Compound  Space group  Functional  Result
Co2Ag2CuRu  C2/m  PBEsol+DMFT  electronic specific heat coefficient Cel/T 103.14 mJ/(mol K²)
Sc₆Cu₂Ag  No. 71  r²SCAN  formation energy relative to the convex hull 42 meV/atom; E_coh per atom 4.03 eV atom⁻¹; DOS(EF) 1.00 per eV per atom; bare electronic specific heat coefficient γ 21.33 mJ/(mol K²); crystallographic density Dx 4.55 g/cm3